At the r2SCAN+rVV10 level, Pd2RhTe6 (P-31m) shows an EFG V_zz (Te) of -13.1 ×10²¹ V/m² and a quadrupole asymmetry parameter for tellurium of 0.97.
At the DFT (r2SCAN) level, GdAl2Si2 (P-3m1) shows an EFG V_zz (Gd) of -1.30 ×10²¹ V/m², a quadrupole asymmetry parameter for gadolinium of 0.00, a magnitude of C_Q(Gd) of 40.0 MHz, a highest NQR transition frequency for Gd of 20.0 MHz, an EFG V_zz (Al) of -0.23 ×10²¹ V/m² and a quadrupole asymmetry parameter for aluminum of 0.00.
At the DFT (r2SCAN) level, CuGe2LaMn (I-4m2) shows an EFG V_zz (La) of 2.52 ×10²¹ V/m², a quadrupole asymmetry parameter for lanthanum of 0.00, a magnitude of C_Q(La) of 12.6 MHz, a highest NQR transition frequency for La of 2.70 MHz, an EFG V_zz (Mn) of -1.80 ×10²¹ V/m² and a quadrupole asymmetry parameter for manganese of 0.00.
At the DFT (r2SCAN) level, BrLi10N3 (P-6m2) shows an EFG V_zz (N) of -0.71 ×10²¹ V/m², a quadrupole asymmetry parameter for nitrogen of 0.20, a magnitude of C_Q(N) of 0.350 MHz, a highest NQR transition frequency for N of 0.280 MHz, an EFG V_zz (Br) of 2.05 ×10²¹ V/m² and a quadrupole asymmetry parameter for bromine of 0.00.